{"formula": "C16H4I4Sb4", "sg": "P-1", "case": "at a pressure of 1.5 GPa", "xc": "HSE06+D3(BJ)", "remark": "doubtful", "calculated smallest direct gap [eV]": 0.773}
{"formula": "RbBiCl6", "sg": "R-3m", "case": "on the lattice of CsBiCl6", "xc": "GW (G0W0@HSE06)", "calculated smallest direct gap [eV]": 3.676}
{"formula": "Sb2SSe2", "case": "two-dimensional crystal, parallel bilayer, Se-on-S stacking", "xc": "rev-vdW-DF2", "calculated smallest direct gap [eV]": 0.369}
{"formula": "C6H18Cl4P2Si", "sg": "P2_1/c", "case": "at a pressure of 1 GPa", "xc": "r2SCAN+D3(BJ)", "calculated smallest direct gap [eV]": 4.824}